Calculated properties

We ran DFT-HSE06 on aluminum substituting for magnesium in La<sub>2</sub>MgNiO<sub>6</sub> (R-3) (remark: further charges may be stable) and found that its transition level above valence band (+1/0) is 1.44 eV and its transition level below conduction band (+1/0) is 1.23 eV. We ran DFT-r2SCAN on Cu in dilute solid solution in MnFe<sub>4</sub>Ga (P-1) and found that its heat of solution of Cu is 0.15 eV, its heat of solution of Cu at saturation is 0.40 eV, its change of volume by one atom of Cu is -2.7 Å³ and its excess of the heat at saturation over that from the element is 0.25 eV.